Calculated properties

Bi1 In2 Mo1 O8 (Cmmm); DFT (r2SCAN); hull distance 104 meV per atom; cohesive energy per atom 4.64 eV/atom; D(E_F) 0.13 per eV per atom; Sommerfeld parameter γ from the bare DOS at E_F 3.6 mJ/(mol K²); mass density 7.09 g/cm³; ΔH_f (incl. SOC) -1.644 eV/atom
Cu5 Pt2 Zn1 (Pbam); DFT (r2SCAN); hull distance 0.0 meV per atom; cohesive energy per atom 4.30 eV/atom; D(E_F) 0.21 per eV per atom; Sommerfeld parameter γ from the bare DOS at E_F 3.92 mJ/(mol K²); mass density 12.66 g/cm³; ΔH_f (incl. SOC) -0.245 eV/atom
Ca1 In4 Ir1 (Pmma); DFT (r2SCAN); hull distance 0.0 meV per atom; cohesive energy per atom 3.60 eV/atom; D(E_F) 0.21 per eV per atom; Sommerfeld parameter γ from the bare DOS at E_F 2.94 mJ/(mol K²); mass density 8.26 g/cm³; ΔH_f (incl. SOC) -0.462 eV/atom
Ru3 Sc1 Zr2 (P-3m1); DFT (r2SCAN); hull distance 0.0 meV per atom; cohesive energy per atom 6.45 eV/atom; D(E_F) 0.28 per eV per atom; Sommerfeld parameter γ from the bare DOS at E_F 3.96 mJ/(mol K²); mass density 8.65 g/cm³
Ti5VN6 (C2/m); DFT (r2SCAN); hull distance 12 meV per atom; cohesive energy per atom 6.57 eV/atom; D(E_F) 0.38 per eV per atom; Sommerfeld parameter γ from the bare DOS at E_F 10.9 mJ/(mol K²); mass density 5.50 g/cm³
Ag8 Cu4 Sr1 (I4/mmm); DFT (r2SCAN); hull distance 51 meV per atom; cohesive energy per atom 3.13 eV/atom; D(E_F) 0.29 per eV per atom; Sommerfeld parameter γ from the bare DOS at E_F 9.0 mJ/(mol K²); mass density 9.05 g/cm³
Co1 La3 Sn3 (C2/m); DFT (r2SCAN); hull distance 84 meV per atom; cohesive energy per atom 4.46 eV/atom; D(E_F) 0.36 per eV per atom; Sommerfeld parameter γ from the bare DOS at E_F 6.02 mJ/(mol K²); mass density 6.83 g/cm³; ΔH_f (incl. SOC) -0.707 eV/atom
LaY2Co2B2N3 (I4/mmm); DFT (r2SCAN); hull distance 66 meV per atom; cohesive energy per atom 6.02 eV/atom; D(E_F) 0.19 per eV per atom; Sommerfeld parameter γ from the bare DOS at E_F 4.6 mJ/(mol K²); mass density 6.51 g/cm³
Ba1 Cr1 La2 N4 (Cmcm); DFT (r2SCAN); hull distance 90 meV per atom; cohesive energy per atom 5.24 eV/atom; D(E_F) 0.17 per eV per atom; Sommerfeld parameter γ from the bare DOS at E_F 3.20 mJ/(mol K²); mass density 6.16 g/cm³
Bi2 Ni1 Y1 (P4/nmm); DFT (r2SCAN); hull distance 63 meV per atom; cohesive energy per atom 3.84 eV/atom; D(E_F) 0.54 per eV per atom; Sommerfeld parameter γ from the bare DOS at E_F 5.08 mJ/(mol K²); mass density 9.76 g/cm³; ΔH_f (incl. SOC) -0.470 eV/atom
Ag2 Ca1 Y3 (Pmc21); DFT (r2SCAN); hull distance 25 meV per atom; cohesive energy per atom 3.56 eV/atom; D(E_F) 0.89 per eV per atom; Sommerfeld parameter γ from the bare DOS at E_F 12.60 mJ/(mol K²); mass density 5.19 g/cm³
In2 La3 Ru2 (Pnma); DFT (r2SCAN); hull distance 3 meV per atom; cohesive energy per atom 4.67 eV/atom; D(E_F) 0.52 per eV per atom; Sommerfeld parameter γ from the bare DOS at E_F 8.54 mJ/(mol K²); mass density 8.08 g/cm³
Ga3 Nb12 Si1 (Pmmm); DFT (r2SCAN); hull distance 63 meV per atom; cohesive energy per atom 5.93 eV/atom; D(E_F) 1.42 per eV per atom; Sommerfeld parameter γ from the bare DOS at E_F 53.6 mJ/(mol K²); mass density 8.24 g/cm³
Bi3 C3 Nb2 Sc4 (C2/c); DFT (r2SCAN); hull distance 152 meV per atom; cohesive energy per atom 5.53 eV/atom; D(E_F) 0.44 per eV per atom; Sommerfeld parameter γ from the bare DOS at E_F 12.6 mJ/(mol K²); mass density 7.94 g/cm³; ΔH_f (incl. SOC) -0.626 eV/atom
Mg1 Ni1 Pt1 Ti1 (F-43m); DFT (r2SCAN); hull distance 71 meV per atom; cohesive energy per atom 4.82 eV/atom; D(E_F) 0.30 per eV per atom; Sommerfeld parameter γ from the bare DOS at E_F 2.88 mJ/(mol K²); mass density 9.30 g/cm³; ΔH_f (incl. SOC) -0.634 eV/atom
Ni7Al (Fm-3m); DFT (r2SCAN); hull distance 23 meV per atom; cohesive energy per atom 4.71 eV/atom; D(E_F) 1.03 per eV per atom; Sommerfeld parameter γ from the bare DOS at E_F 19.36 mJ/(mol K²); mass density 8.45 g/cm³